Simulation summary

| formula | symmetry | theory | result |
|---|---|---|---|
| Sr2CaWO6 | No. 14 | r²SCAN0 | conventional cell volume (20 atoms) 273.2 Å³ |
| AlBiTe2 | No. 15 | DFT (PBEsol) | conventional cell volume (Z = 4) 483.7 Å³ |
| ZrNiGe2 | No. 31 | DFT-LDA | conventional cell volume 123.0 Å³; number of formula units Z 2 |
| Li4C4Bi | R-3m | r2SCAN meta-GGA | conventional cell volume (hexagonal axes, Z = 6) 810.0 Å³; volume per atom 15.00 Å³ |
| WTa2S2Se2Te2 | No. 156 | r²SCAN+rVV10 | conventional cell volume 410.9 Å³; number of atoms in the cell 18; volume per atom 22.83 Å³ |
| Al3P2As | No. 156 | GFN1-xTB (tight binding) | conventional cell volume (6 atoms) 128.7 Å³; volume per atom 21.45 Å³ |
| Ir8Ag | No. 139 | SevenNet-l3i5 (machine-learned potential) | conventional cell volume 265.4 Å³; number of atoms in the cell 18; volume per atom 14.75 Å³ |
| Y13Co2 | P-1 | r2SCAN meta-GGA | conventional cell volume 458.6 Å³; number of atoms in the cell 15 |